Computed values

We ran HSE06 with spin–orbit coupling on p-type carriers in ordered BeTe₀.₇₅Se₀.₂₅ (P-4m2, tetragonal) and found that its Seebeck coefficient (1e+18 cm⁻³ doping, 600 K) is 519 uV/K, its Seebeck coefficient (1e+19 cm⁻³ doping, 600 K) is 327 uV/K, its Seebeck coefficient (1e+20 cm⁻³ doping, 600 K) is 164 uV/K and its Seebeck coefficient (1e+21 cm⁻³ doping, 600 K) is 48 uV/K.

We ran optB86b-vdW on SrCaNF (R3m) and found that its effective mass of electrons is 0.38 m_e.

When TaCrB3 (Cmcm) is calculated with DFT-r2SCAN, the ΔH_f is -0.60 eV atom⁻¹.

We ran DFT-r2SCAN on AgYTe₂O₈ (I-4, tetragonal) (remark: without LO-TO splitting) and found that its maximum zone-center phonon frequency (no LO-TO splitting) is 762 1/cm.

When BiLu₂PO₈ (C2, monoclinic) is calculated with DFT-PBEsol, the effective mass of electrons is 0.66 m_e.

When K₂GeTe₃O₁₂ (R-3m, rhombohedral) is calculated with DFT-r2SCAN, the basal-plane hole effective mass is 4.2 m_e and the hole eff. mass (c direction) is 2.2 m_e.

We ran DFT-HSE06 on Y at the Hf position in O-Hf-Si-N glass (18.2 at.% Hf, 18.2 at.% Si and 18.2 at.% N, balance O) (site average) (remark: this method missed its lab check in oxides; a learned potential made the glass) and found that its vertical transition level (0 → -1) relative to the valence band maximum is 1.99 eV and its vertical trap depth below the conduction band edge for q = 0 → -1 is 2.41 eV.

We ran DFT-r2SCAN on the Hf-Mn-Al compound Hf₂Mn₂Al (P4/mbm, tetragonal) and found that its density of states at the Fermi level with spin-orbit coupling is 0.61 per eV per atom and its E_coh (SOC) is 4.60 eV atom⁻¹.

When C at the O position in ceria (CeO₂) is calculated with DD-RSH-CAM (remark: further charges may be stable), the Franck–Condon relaxation energy on hole trapping by the -1 charge state is 0.78 eV, the mean phonon energy E_ph for capture of a hole by the -1 charge state is 48 meV, the Huang–Rhys factor S (lower bound, hole capture, q = -1) is 16.1, the classical barrier for nonradiative hole capture in charge state -1 is 1.82 eV and the peak emission energy E_em for hole capture at charge -1 (if radiative) is 2.38 eV.

When Pd5SnTe2 (I4/mmm) is calculated with r2SCAN+rVV10, the rigidity modulus is 36.6 GPa, the Young's modulus is 89.6 GPa, the negative ratio of transverse to axial strain is 0.22, the volumetric mass density is 9.51 g/cc, the bulk modulus is 50.2 GPa and the A^U is 0.56.

We ran DFT-r2SCAN on the V-Mo-Ru compound V₄MoRu₃ (Pmmm, orthorhombic) and found that its ΔH_f is -0.31 eV atom⁻¹.

We ran DFT-r2SCAN on the La-Cu-Zn compound La₃Cu₂Zn₉ (Immm, orthorhombic) and found that its rigidity modulus is 29.4 GPa, its Young's modulus is 78.0 GPa, its negative ratio of transverse to axial strain is 0.33, its volumetric mass density is 7.17 g/cc, its bulk modulus is 74.1 GPa and its A^U is 0.48.

We ran r2SCAN+rVV10 shifted to the HSE06 gap on GaSbI (C2/m) and found that its theoretical optical absorption onset relative to E_g is 0.31 eV, its energy at which direct absorption first reaches 10 per micrometre is 2.16 eV, its direct-transition absorption coefficient α(589 nm) is 7.5 per μm and its ideal solar conversion efficiency of a 0.5 micron thick PV cell without phonon-assisted absorption is 25.7 %.

We ran DFT-HSE06 on the Ti-Ta-Mo compound TiTaMo₂ (Pmmm, orthorhombic) and found that its minimum optical phonon frequency ω_min at the Γ point (imaginary modes negative) is 141.9 1/cm.

When Fr₂AgInCl₆ (francium silver indium chloride) (Fm-3m, cubic) is calculated with r2SCAN+D3(BJ), the volume is 29.0 Å³ per atom.

We ran r2SCAN+U and HSE06 on MnGaMoO₆ (manganese gallium molybdenum oxide) (P4₂nm, tetragonal) and found that its largest longitudinal piezoelectric stress constant is 0.28 C/m2, its largest longitudinal piezoelectric charge coefficient is 0.9 pC/N, its largest shear component of the piezoelectric strain tensor is 2.2 pC/N, its abs(d_h) is 0.5 pC/N, its piezoelectric voltage constant g_33 maximized over crystal orientation is 3.9 mV m/N and its largest electromechanical coupling k_t² is 0.1 %.

When CdAu₂F₈ (cadmium gold fluoride) (P4/mcc, tetragonal) is calculated with DFT-r2SCAN, the bulk elastic modulus is 26 GPa.

When Ga at the Ge position in ordered GeSe₀.₅S₀.₅ (Pmc2₁, orthorhombic) (2b site (0.5, 0.36, 0.25)) is calculated with r2SCAN+rVV10 with HSE06 band edges, the emission linewidth at 300 K for electron capture by the 0 charge state is 0.37 eV.

We ran DFT-HSE06 on Pb₂Tl₂Ge₂O₇ (P-3m1, trigonal) and found that its theoretical energy band gap is 3.53 eV.

When ordered Hf₀.₇₅Zr₀.₂₅O₂ (P1, triclinic) is calculated with DFT-r2SCAN, the centroid of the Hf-projected phonon DOS is 163 1/cm, the centroid of the Zr-projected phonon DOS is 232 1/cm and the centroid of the O-projected phonon DOS is 463 1/cm.

We ran DFT-r2SCAN on Sr2Ti4O9F2 (C2/m) and found that its electron DOS mass m_de is 3.3 m_e, its effective density of states in the conduction band at 300 K is 1.5e+20 cm⁻³, its CB1–CB2 separation is 0.19 eV, its effective mass of holes is 4.0 m_e, its m*_DOS,h is 6.7 m_e and its effective valence band density of states (300 K) is 4.3e+20 cm⁻³.

When SrPd₂InSi (strontium palladium indium silicide) (P4/nmm, tetragonal) is calculated with DFT-r2SCAN, the ΔH_f is -0.76 eV atom⁻¹.

When Bi₂O₆S (C2/c, monoclinic) is calculated with DFT-r2SCAN, the effective mass of electrons is 0.60 m_e.

We ran DFT-r2SCAN on the Cu-Ag compound Cu₃Ag₇ (Cm, monoclinic) and found that its plasma frequency is 8.01 eV, its rms Fermi velocity ⟨v_F²⟩^(1/2) is 12.0 ×10⁵ m/s, its electrical resistivity times electron MFP is 9.57 ×10⁻¹⁶ Ω m², its smallest principal plasma frequency is 7.90 eV, its maximum Drude plasma frequency is 8.07 eV and its ρλ along the most favorable axis is 9.03 ×10⁻¹⁶ Ω m².

When Cd4Se3S (Pmn21) (at 300 K) is calculated with r2SCAN+rVV10, the cubic-to-harmonic force ratio in percent at classical thermal displacements is 24, the % of heat-carrying phonon scattering from 4ph processes is 41 and the percentage contribution of tunneling to thermal conductivity is 3.

When SiTe (Cmc21) is calculated with DFT-HSE06, the theoretical minimum vertical band gap is 0.917 eV.

We ran r2SCAN+rVV10 on Sn₂InGeTe₄ (P2/m, monoclinic) and found that its number of 5s electrons per indium atom in filled states is 1.5, its barycentre of the filled part of the In 5s band referenced to the Fermi energy is -4.66 eV, its number of 5p electrons per indium atom in filled states is 1.6, its number of 5s electrons per tin atom in filled states is 1.8, its barycentre of the filled part of the Sn 5s band referenced to the Fermi energy is -6.45 eV and its number of 5p electrons per tin atom in filled states is 2.0.

We ran DFT-r2SCAN on the Rh-In-Ga compound Rh₂In₂Ga (P4/mbm, tetragonal) and found that its resistivity–mean free path product along the worst axis is 17.0 ×10⁻¹⁶ Ω m².

When ordered Sc₃AsSe₀.₅S₁.₅ (C2/m, monoclinic) is calculated with DFT-r2SCAN, the resistivity–mean free path product along the worst axis is 20.5 ×10⁻¹⁶ Ω m².

We ran DFT-r2SCAN on Gd₂OS₂ (P2₁/c, monoclinic) and found that its mean Gd on-site force constant is 162 N/m, its mean O on-site force constant is 153 N/m and its mean S on-site force constant is 104 N/m.

We ran PET-OMat-S (machine-learned potential) on ordered Cd₀.₄Hg₀.₂Zn₀.₄Te (R3m, rhombohedral) (R3m atomic arrangement with 40% mixed pairs) and found that its volume is 33.7 Å³ per atom.

We ran DFT-r2SCAN on the Ag-Au-Al compound Ag₅Au₄Al₂ (P2/m, monoclinic) and found that its ratio of absorption cross-section to particle volume for a small sphere suspended in water at wavelengths of 400 to 700 nm is 20 μm²/μm³ and its ratio of absorption cross-section to particle volume for a small sphere suspended in water at wavelengths of 700 to 1350 nm is 3.2 μm²/μm³.